According to optB88-vdW, In2TeSe (Cm) has a conventional cell volume of 816.2 Å³ and a number of formula units Z of 6.

At the rev-vdW-DF2 level, PtSnBr6 (R3) shows a conventional cell volume (hexagonal axes, Z = 3) of 744.2 Å³.

According to PET-MAD-S 1.6 (machine-learned potential), Mo4As5P (Cm) has a conventional cell volume of 347.8 Å³, a number of formula units Z of 2 and a volume per atom of 17.39 Å³.

At the r2SCAN+U level, Ca4TiO5 (P1) shows a conventional cell volume of 1059 Å³ and a number of formula units Z of 8.

At the PET-OMat-S (machine-learned potential) level, CO2 (P6_3/mmc) shows a conventional cell volume (Z = 4) of 127.3 Å³ and a volume per atom of 10.61 Å³.

At the AM05 level, ZnLuAlTe4 (I-4) shows a conventional cell volume of 469.3 Å³, a number of formula units Z of 2 and a volume per atom of 33.52 Å³.

According to SG4, YLuAl2O6 (P-3m1) has a conventional cell volume of 114.7 Å³ and a number of formula units Z of 1.

According to rMS-RPBEl, LaCuSn3 (I4mm) has a conventional cell volume of 250.7 Å³ and a number of formula units Z of 2.

At the PBEsol level, MgGeP2 (Pna2_1) shows a conventional cell volume of 352.0 Å³ and a number of atoms in the cell of 16.

According to PBEsol, BaNCSI (P21/m) has a conventional cell volume (10 atoms) of 259.3 Å³ and a volume per atom of 25.93 Å³.

According to vdW-DF-C09, Sr2CaAl (P4mm) has a conventional cell volume (Z = 1) of 146.9 Å³.

At the PBE level, Mo (R-3m) shows a conventional cell volume (hexagonal axes) of 47.43 Å³ and a number of atoms in the cell of 3.

At the PBEsol level, wurtzite AlSb (P6_3mc) shows a conventional cell volume (4 atoms) of 116.5 Å³ and a volume per atom of 29.12 Å³.

At the LDA level, FeCo2Ni (P4/mmm) shows a conventional cell volume of 40.63 Å³ and a number of formula units Z of 1.

According to PBEsol, TiHfO4 (F-43m) has a conventional cell volume of 644.6 Å³ and a number of formula units Z of 4.

According to PBEsol, Ta2MoCd (Fm-3m) has a conventional cell volume (Z = 4) of 277.3 Å³.